Q: What does r2SCAN meta-GGA give for Na2CuPt2O6 [C2/m, No. 12]?
A: The mean electron mass is 15.00 m_e.

Task: estimate the r2SCAN+U+rVV10 result for MnAl2I6Br2 [C2/m, No. 12].
Answer: mean electron mass 3.30 m_e